First-principles data

[the study of a defect in HSE06 (in r2SCAN+rVV10's lattice)] MgZn₂Te₃ [Cc, No. 9], cobalt substitutional on zinc: HSE06 acceptor ionisation energy of the defect, measured from the top of the valence band = 1.85 eV, HSE06 depth of the defect's deepest level from the nearer band edge = 0.74 eV